Simulation summary

r²SCAN and r²SCAN+rVV10 run on AsS2 (C2) finished: highest polar longitudinal frequency = 493 cm-1
r2SCAN run on La2Ir2Ag (Immm) finished: volume = 22.8 Å³/atom
r2SCAN run on Ag2RuF6 (P4_2/mnm) finished: field gradient Vzz (Ag) = 3.68 ×10²¹ V/m², field gradient's asymmetry (Ag) = 0.73, field gradient Vzz (Ru) = 20.7 ×10²¹ V/m², field gradient's asymmetry (Ru) = 0.08, quadrupole coupling size (Ru) = 230 MHz, highest NQR line (Ru) = 69.0 MHz
DD-RSH-CAM run on Tb2S3 (Pnma), P on S's site, site 4c at 0.12 0.25 0.94 (remark: 4f levels left out) finished: transition level above valence band (+1/-1) = 1.34 eV, transition level below conduction band (+1/-1) = 0.15 eV